Ni9GeSb2 (P4/mmm), -1% uniaxial strain along [001] by DFT (r2SCAN) -> mean atomic volume 12.0 A^3/atom
Y3Ir2Ga9 (Immm) by DFT (r2SCAN) -> mean atomic volume 17.6 A^3/atom